Calculated properties

| Crystal | Space group | Method | Result |
|---|---|---|---|
| C7H5AgN2 | P21/c | r2SCAN+rVV10 | unit cell volume (60 atoms) 593.4 Å³ |
| PbHgS2 | R-3m | DFT (r2SCAN) | unit-cell volume (hexagonal axes, 12 atoms) 283.8 Å³ |
| NaBaFe2O6 | P1 | DFT (r2SCAN) | cell volume 472.4 Å³; number of atoms in the cell 40 |
| Ti2AlO | P63/mmc | BEEF-vdW | conventional cell volume (8 atoms) 104.5 Å³ |
| KNa2Sb | R3m | DFT-PBEsol | cell volume (hexagonal axes, 12 atoms) 428.6 Å³ |
| Cs4F3Br | Pmmm | DFT-PBEsol | volume of the conventional unit cell (Z = 1) 257.8 Å³; volume per atom 32.23 Å³ |
| ordered Ta0.5Nb0.5V2 | F-43m | DFT (r2SCAN) | cell volume V (24 atoms) 359.8 Å³ |
| Al5TiO9 | P-1 | DFT (r2SCAN) | cell volume V (Z = 2) 265.2 Å³ |